Computed values

delafossite copper indium oxide by SevenNet-0 (machine-learned potential) -> unit-cell volume (hexagonal axes) 170.5 Å³, number of formula units Z 3
YCu$_{2}$GeP (space group No. 107) by AM05 -> unit cell volume 155.6 Å³, number of formula units Z 2
TiNiCoAl (space group F-43m) by LDA -> unit-cell volume (16 atoms) 189.1 Å³
TiNi$_{2}$P$_{2}$ (space group No. 164) by HSE06 -> unit cell volume (Z = 1) 65.62 Å³
sodium bisulfide (space group No. 11) by r2SCAN+rVV10 -> unit cell volume 99.54 Å³, number of atoms in the cell 6
BaCa2Zn2 (space group P21/m) by r2SCAN -> unit cell volume (10 atoms) 336.5 Å³
Ba$_{6}$Mg$_{19}$In$_{4}$ (space group No. 1) by r2SCAN -> unit cell volume (Z = 1) 852.6 Å³
B$_{6}$N$_{5}$Sb (space group No. 189) by GFN1-xTB (tight binding) -> cell volume 122.5 Å³, number of atoms in the cell 12